Task: estimate the Boltzmann equation in PET-MAD, on a structure that the potential relaxed and DFT didn't result for trigonal CuScSe$_2$ (P3m1) (temperature: 300).
Answer: coherence (tunnelling) conductivity normalised to total κ$_L$ at 300 K (BTE, MLIP force constants) 4.00 %, 4ph share of the total scattering rate of heat-carrying phonons at 300 K (phonon BTE with an ML potential) 9.0 %, Λ$_{50}$ at 300 K (phonon BTE, MLIP) 44.9 nm, κ$_L$ along a at 300 K (MLIP, BTE) 4.34 W/m-K, κ$_L$ along b at 300 K (BTE, MLIP) 4.34 W/m-K and κ$_L$,c(300 K) from MLIP + phonon BTE 2.98 W/m-K